Calculated properties

| compound | symmetry | case | method | remark | result |
|---|---|---|---|---|---|
| Rh₅Ir | C2/m | - | DFT-r2SCAN | - | bulk modulus 299 GPa |
| V₄Co₂N | Fd-3m | - | DFT-r2SCAN | - | magnetisation 0.50 T; spin polarisation at Fermi level -48 % |
| Ca2SiTe4 | P2/m | - | DFT-HSE06 | doubtful: it includes the strain energy of another functional's geometry | energy relative to the Cmmm order 198.2 meV/atom |
| Ta₇Mo | R-3m | - | DFT-r2SCAN | - | resistivity times mean free path along worst axis 7.49 ×10⁻¹⁶ Ω m² |
| PaTcSiH2 | Cmcm | - | DFT-r2SCAN | - | formation energy -0.52 eV/atom |
| TcBr₂ | C2/m | - | r2SCAN+rVV10 | - | bulk over shear modulus 2.29; longitudinal sound speed 2.53 km/s; transverse sound speed 1.33 km/s; mean sound speed 1.48 km/s; Debye temperature 147 K; minimum lattice thermal conductivity 0.32 W/(m K) |
| PtAg₄ | R-3m | - | DFT-r2SCAN | - | nearest neighbours (Ag–Ag) 2.85 Å; nearest neighbours (Pt–Pt) 2.85 Å |
| BaF₂(111) [Fm-3m] deposited on Si(111) [Fd-3m] | - | - | r2SCAN+rVV10 | - | shortest distance across 1.74 Å |
| K2Sm2IrO7 | R-3c | - | DFT-r2SCAN | - | net moment without 4f moments 0.00 μB per formula unit |
| Ag2ZnSiSe4 | I-4 | Zn on Si's site, in the growth that favours it most | r2SCAN with HSE06 band edges | further charges may be stable | formation energy with Fermi level in mid gap 0.98 eV |
| NiAsO₃ | P-31m | - | DFT-r2SCAN | - | density 4.83 g/cm³; energy above competing phases 86 meV/atom; cohesive energy 4.42 eV/atom |
| Hf3NiPd3As4 | Pm | - | DFT-r2SCAN | - | rms displacement along one axis at 298 K (Hf) 0.070 Å; rms displacement along one axis at 298 K (Ni) 0.090 Å; rms displacement along one axis at 298 K (Pd) 0.084 Å; rms displacement along one axis at 298 K (As) 0.074 Å |